Ba3Au4P2 (C2/m) / r²SCAN+rVV10 / compression modulus: 64 GPa
intermetallic MnFePt2 (P4/mmm, #123) / DFT (r2SCAN) / compression modulus: 194 GPa
intermetallic La5Zn3 (P4/mmm, #123) / DFT (r2SCAN) / compression modulus: 37 GPa
BaBS3 (P21/c) / DFT (r2SCAN) / compression modulus: 26 GPa
lithium strontium hafnium fluoride Li2SrHfF8 (I-4, #82), spin polarization neglected / r²SCAN+U / compression modulus: 76 GPa
Ti7Ru5Os4Sb4 (R3m) / DFT (r2SCAN) / compression modulus: 212 GPa
CaGeB2O6 (C2/c, #15) / DFT (r2SCAN) / compression modulus: 208 GPa
RhPt3Al4 (R3) / DFT (r2SCAN) / compression modulus: 201 GPa
intermetallic Ba3Sr2Ca (Pm, #6) / PET-OMAD-S (machine-learned potential) / compression modulus: 10 GPa
Li2Al2TeSe3 (C2, #5) / DFT (PBEsol) / compression modulus: 36 GPa
CaAuIn (Pnma) / DFT (r2SCAN) / compression modulus: 65 GPa
sodium tin zirconium sulfide Na2SnZrS4 (P2/m, #10) / PET-OMAD-S (machine-learned potential) / compression modulus: 42 GPa
intermetallic BaMg11 (I4_1/amd, #141) / DFT (r2SCAN) / compression modulus: 34 GPa
TiSiO4 (Cmmm) / PET-OMAD-S (machine-learned potential) / compression modulus: 247 GPa
Y8Bi3Te4Se (R-3m, #166) / r²SCAN+rVV10 / compression modulus: 66 GPa
CsAsTeO6 (P312, #149) / DFT (r2SCAN) / compression modulus: 63 GPa